HoVO3 (Pnma) by r2SCAN+U => unit cell volume 222.8 Å³, number of formula units Z 4